{"compound": "LiYPdSi", "space_group": "F-43m", "method": "r²SCAN", "unit-cell volume (16 atoms) [Å³]": 266.5, "volume per atom [Å³]": 16.66}
{"compound": "tetragonal Pr2WC2", "space_group": "P42/mnm", "method": "r²SCAN", "unit-cell volume (20 atoms) [Å³]": 358.8, "volume per atom [Å³]": 17.94}
{"compound": "rhombohedral Fe4CoNiIr2", "space_group": "R-3m", "method": "r²SCAN", "unit-cell volume (hexagonal axes, Z = 3) [Å³]": 304.6, "volume per atom [Å³]": 12.69}
{"compound": "monoclinic ordered InP0.25As0.75", "space_group": "C2/m", "method": "BEEF-vdW", "unit-cell volume [Å³]": 379.8, "number of atoms in the cell": 16}
{"compound": "NiCu2Al", "space_group": "F-43m", "method": "GGA-PBEsol", "unit-cell volume [Å³]": 185.4, "number of formula units Z": 4}
{"compound": "monoclinic AcVO4", "space_group": "P21/c", "method": "r2SCAN+U", "unit-cell volume [Å³]": 358.6, "number of atoms in the cell": 24}
{"compound": "rhombohedral Zr2V3Ni", "space_group": "R-3m", "method": "r²SCAN", "unit-cell volume (hexagonal axes) [Å³]": 287.3, "number of formula units Z": 3}
{"compound": "rhombohedral Mo2SnN", "space_group": "R3m", "method": "HSE", "unit-cell volume (hexagonal axes, 12 atoms) [Å³]": 174.6}
{"compound": "beta-Pt2Si", "method": "GGA-PBEsol", "unit-cell volume [Å³]": 129.3, "number of formula units Z": 3, "volume per atom [Å³]": 14.37}
{"compound": "Ba2ZrSnO6", "space_group": "Fm-3m", "method": "HISS+SOC", "unit-cell volume (Z = 4) [Å³]": 566.0, "volume per atom [Å³]": 14.15}
{"compound": "tetragonal LaZrAs", "space_group": "I4/mmm", "method": "r²SCAN", "unit-cell volume [Å³]": 299.4, "number of formula units Z": 4}
{"compound": "orthorhombic Sc4MgAg3", "space_group": "Pmmm", "method": "r²SCAN", "unit-cell volume [Å³]": 164.6, "number of formula units Z": 1}